We ran r2SCAN+rVV10 on orthorhombic PbTl$_{2}$Br$_{4}$ [Pbam, No. 55] and found that its total magnetization per formula unit is 0.00 Bohr magnetons.
We ran r²SCAN on Mg2AgAl [Fm-3m] and found that its total magnetization per formula unit is 0.00 Bohr magnetons.
When HfZr2N4 [Pnma] is calculated with HSE, the total spin moment is 0.00 μB/formula unit.
We ran r²SCAN on hexagonal W$_{6}$Ga$_{2}$KN$_{9}$ [P$\bar{6}$, No. 174] and found that its total spin moment is 0.00 μB/formula unit.
We ran r²SCAN on rhombohedral Al$_{5}$Ag$_{2}$ [R$\bar{3}$m, No. 166] and found that its net magnetic moment is 0.00 μB/formula unit.
When orthorhombic MoFeCsO$_{5}$ [Pnna, No. 52] is calculated with r²SCAN, the magnetic moment is 0.00 μB per formula unit.
When rhombohedral NiPd [R$\bar{3}$m, No. 166] is calculated with WC, the magnetic moment per formula unit is 1.05 μB.
We ran GAM on Pt2Pd3Ni3 [Pmmm] (remark: another spin order may be lower) and found that its net magnetic moment is 4.38 μB per formula unit.